DFT results

r2SCAN meta-GGA run on La3Ir4P4 in Immm finished: energy above the hull (EAH) = 31 meV atom⁻¹, energy of cohesion = 6.13 eV per atom, density of states at the Fermi level = 0.34 per eV per atom, bare Sommerfeld coefficient = 8.8 mJ/(mol K²), crystallographic density Dx = 10.56 g/cm^3, formation energy with SOC = -1.226 eV per atom
r2SCAN meta-GGA run on SrPd5Ge3 in Cmcm finished: energy above the hull (EAH) = 27 meV atom⁻¹, energy of cohesion = 4.40 eV per atom, density of states at the Fermi level = 0.40 per eV per atom, bare Sommerfeld coefficient = 8.37 mJ/(mol K²), crystallographic density Dx = 8.42 g/cm^3
r2SCAN meta-GGA run on Y8GeSe3S4 in R-3m finished: energy above the hull (EAH) = 9 meV atom⁻¹, energy of cohesion = 5.58 eV per atom, density of states at the Fermi level = 0.38 per eV per atom, bare Sommerfeld coefficient = 14.6 mJ/(mol K²), crystallographic density Dx = 5.24 g/cm^3
r2SCAN meta-GGA run on Pd17Se15 in Pm-3m finished: S_vib(50 K) = 154 J/(mol K), S_vib(100 K) = 438 J/(mol K), S_vib(200 K) = 886 J/(mol K), S_vib(298 K) = 1181 J/(mol K), S_vib(600 K) = 1725 J/(mol K), S_vib(1000 K) = 2131 J/(mol K)
r2SCAN meta-GGA run on amorphous Ta0.71N0.29 (remark: a learned potential made the glass; some cells are partly ordered) finished: density of states at the Fermi level = 0.47 per eV per atom, γ_bare = 1.3 ×10⁻⁴ k_B/K per atom
r2SCAN meta-GGA run on Ba3In3Ga in C2/m finished: energy above the hull (EAH) = 35 meV atom⁻¹, energy of cohesion = 2.87 eV per atom, density of states at the Fermi level = 0.49 per eV per atom, bare Sommerfeld coefficient = 8.12 mJ/(mol K²), crystallographic density Dx = 5.39 g/cm^3
r2SCAN meta-GGA run on RhCu8 in I4/mmm finished: energy above the hull (EAH) = 7 meV atom⁻¹, energy of cohesion = 4.06 eV per atom, density of states at the Fermi level = 0.39 per eV per atom, bare Sommerfeld coefficient = 8.28 mJ/(mol K²), crystallographic density Dx = 9.60 g/cm^3
PBEsol+DMFT run on Zr2IrCo in R-3m, shear strain of +0.75% between the [110] and [001] directions finished: γ = 17.712 mJ/(mol K²)
GGA-PBEsol run on VAl5 in P6_322 finished: lowest zone-centre optic mode frequency (negative when imaginary) = 149.5 1/cm, linear CTE α_avg (300 K) = 12.43 10⁻⁶/K, overall Grueneisen parameter (T = 300 K) = 1.653, molar heat capacity at constant pressure and 300 K = 137.04 J/(mol K), standard entropy at 298.15 K = 141.30 J/(mol K)
r2SCAN+U run on Ca3LaTi4O12 in Pm finished: energy above the hull (EAH) = 0.0 meV atom⁻¹, density of states at the Fermi level = 0.15 per eV per atom, bare Sommerfeld coefficient = 7.2 mJ/(mol K²), crystallographic density Dx = 4.64 g/cm^3
r2SCAN meta-GGA run on NiPdPtAl in Pmmm finished: energy above the hull (EAH) = 52 meV atom⁻¹, energy of cohesion = 5.13 eV per atom, density of states at the Fermi level = 0.55 per eV per atom, bare Sommerfeld coefficient = 5.24 mJ/(mol K²), crystallographic density Dx = 11.95 g/cm^3, formation energy with SOC = -0.611 eV per atom
r2SCAN meta-GGA run on Sc4AgZn3 in R-3m finished: energy above the hull (EAH) = 5 meV atom⁻¹, energy of cohesion = 3.29 eV per atom, density of states at the Fermi level = 0.71 per eV per atom, bare Sommerfeld coefficient = 13.44 mJ/(mol K²), crystallographic density Dx = 5.33 g/cm^3
r2SCAN meta-GGA run on ZrCoGa in P-62m finished: energy above the hull (EAH) = 30 meV atom⁻¹, energy of cohesion = 4.92 eV per atom, density of states at the Fermi level = 0.46 per eV per atom, bare Sommerfeld coefficient = 3.27 mJ/(mol K²), crystallographic density Dx = 7.63 g/cm^3
PBEsol+DMFT run on PdNi2Zn3 in P4/mmm finished: γ = 6.330 mJ/(mol K²)
r2SCAN meta-GGA run on PdPtCuSn in I-4m2 finished: energy above the hull (EAH) = 38 meV atom⁻¹, energy of cohesion = 4.62 eV per atom, density of states at the Fermi level = 0.32 per eV per atom, bare Sommerfeld coefficient = 3.04 mJ/(mol K²), crystallographic density Dx = 13.03 g/cm^3, formation energy with SOC = -0.364 eV per atom
r2SCAN meta-GGA run on Y12MgFe6 in Im-3 finished: energy above the hull (EAH) = 94 meV atom⁻¹, energy of cohesion = 4.09 eV per atom, density of states at the Fermi level = 0.94 per eV per atom, bare Sommerfeld coefficient = 42.2 mJ/(mol K²), crystallographic density Dx = 4.90 g/cm^3
r2SCAN meta-GGA run on Ca3Pt2Au in P4/mmm finished: energy above the hull (EAH) = 33 meV atom⁻¹, energy of cohesion = 4.42 eV per atom, density of states at the Fermi level = 0.30 per eV per atom, bare Sommerfeld coefficient = 4.32 mJ/(mol K²), crystallographic density Dx = 9.00 g/cm^3, formation energy with SOC = -0.864 eV per atom
r2SCAN meta-GGA run on La12InGa5 in Immm finished: energy above the hull (EAH) = 36 meV atom⁻¹, energy of cohesion = 4.01 eV per atom, density of states at the Fermi level = 0.87 per eV per atom, bare Sommerfeld coefficient = 36.9 mJ/(mol K²), crystallographic density Dx = 6.07 g/cm^3
r2SCAN meta-GGA run on Ti3NbIr in P-1 finished: energy above the hull (EAH) = 63 meV atom⁻¹, energy of cohesion = 5.95 eV per atom, density of states at the Fermi level = 1.02 per eV per atom, bare Sommerfeld coefficient = 12.00 mJ/(mol K²), crystallographic density Dx = 8.81 g/cm^3, formation energy with SOC = -0.430 eV per atom
r2SCAN meta-GGA run on Cu3Au2Zn4 in C2/m finished: energy above the hull (EAH) = 11 meV atom⁻¹, energy of cohesion = 2.86 eV per atom, density of states at the Fermi level = 0.27 per eV per atom, bare Sommerfeld coefficient = 5.76 mJ/(mol K²), crystallographic density Dx = 11.31 g/cm^3, formation energy with SOC = -0.158 eV per atom
PBEsol+DMFT run on RuIr2Si2 in P-3m1 finished: γ = 7.520 mJ/(mol K²)
r2SCAN, harmonic run on SrLaIn in Pnma finished: band-edge frequency ratio f_upper/f_lower of the first phononic bandgap calculated with r2SCAN (1 if no gap exists) = 1, zero-point energy (ZPE) calculated with r2SCAN = 16.2 meV atom⁻¹, r2SCAN phonon entropy Sph(298 K) = 146.4 J/(mol K)
r2SCAN meta-GGA run on FeNi8Si2 in Immm finished: energy above the hull (EAH) = 56 meV atom⁻¹, energy of cohesion = 4.95 eV per atom, density of states at the Fermi level = 0.53 per eV per atom, bare Sommerfeld coefficient = 13.8 mJ/(mol K²), crystallographic density Dx = 8.02 g/cm^3
r2SCAN meta-GGA run on Cu2Au4AlSn in R-3m finished: energy above the hull (EAH) = 71 meV atom⁻¹, energy of cohesion = 3.65 eV per atom, density of states at the Fermi level = 0.25 per eV per atom, bare Sommerfeld coefficient = 4.72 mJ/(mol K²), crystallographic density Dx = 13.39 g/cm^3, formation energy with SOC = -0.113 eV per atom